Hf3MnIr2 (space group P4/mmm) | r²SCAN | reflectance (450 nm): 50 % | reflectance (550 nm): 47 % | reflectance (633 nm): 49 % | reflectance (650 nm): 49 %
ScCrRh$_{2}$ (space group No. 123) | r²SCAN | reflectance (450 nm): 49 % | reflectance (550 nm): 58 % | reflectance (633 nm): 58 % | reflectance (650 nm): 58 %
CaLaPdSi$_{3}$ (space group No. 69) | r²SCAN | bulk modulus: 87 GPa
CaCu$_{2}$GeS$_{4}$ (space group No. 121) | r²SCAN | shear modulus: 16.6 GPa | Young's modulus: 45.8 GPa | Poisson ratio: 0.38 | density: 3.74 g/cm³ | hydrostatic bulk modulus: 57.3 GPa | universal anisotropy index: 1.7
Ca$_{2}$Rh$_{5}$B$_{4}$ (space group No. 69), (111) slab, Ca termination above B | r²SCAN | work function: 3.0 eV
Ba$_{2}$HgO$_{4}$ (space group No. 139) | r²SCAN | volume: 17 Å³/atom
In8Ga2Bi (space group C2/m) | r²SCAN | quadrupole coupling size (Bi): 127 MHz | highest NQR line (Bi): 19.8 MHz
Ge$_{3}$O$_{4}$ (space group No. 55) | MS-PBEl | calculated band gap: 1.6 eV
Ba$_{2}$NCl (space group No. 166), (10$\bar{1}$1) slab, half a plane of Cl termination above Ba, from the bulk band edges | HSE | surface electron affinity: 1.0 eV
CaZnO$_{2}$ (space group No. 33), Li substituting for Ca ($\mathrm{Li_{Ca}}$), optimal growth conditions for forming the defect | r2SCAN with HSE06 band edges (remark: further charges may be stable) | formation energy with Fermi level in mid gap: 0.05 eV
Y$_{3}$RhAl$_{3}$Sn$_{2}$ (space group No. 189) | GGA-PBEsol | volume: 21 Å³/atom
glassy Ta$_{2}$O$_{5}$/La$_{2}$O$_{3}$-doped HfO$_{2}$ (11.4 mol% Ta$_{2}$O$_{5}$ and 2.9 mol% La$_{2}$O$_{3}$) | r²SCAN (remark: a learned potential made the glass) | static dielectric constant: 18.7
SrYb$_{4}$Si$_{5}$O$_{17}$ (space group No. 11) | r²SCAN | electrons per atom (filled shells, Yb 5d): 1.1 | band centre from the valence band top (filled shells, Yb 5d): -3.27 eV | electrons per atom (filled shells, Yb 4f): 13 | band centre from the valence band top (filled shells, Yb 4f): -1.29 eV | electrons per atom (filled shells, Si 3p): 0.9 | band centre from the valence band top (filled shells, Si 3p): -4.43 eV
CdZnSn$_{2}$As$_{4}$ (space group No. 82), negative charge carriers (e⁻) | HSE06+SOC | Seebeck coefficient at 900 K (doping 1e+18 per cm³): -212 μV/K | Seebeck coefficient at 900 K (doping 1e+19 per cm³): -112 μV/K
RbScPuBr$_{6}$ (space group No. 163) | r2SCAN+rVV10 | mean electron mass: 14.00 m_e
Li2Te2O5 (space group P21/c) | r2SCAN+rVV10 | elastic constant (C44): 58.8 GPa | elastic constant (C55): 40.9 GPa | elastic constant (C66): 26.2 GPa | elastic constant (C15): -9.7 GPa | elastic constant (C25): -10.8 GPa | elastic constant (C35): -34.6 GPa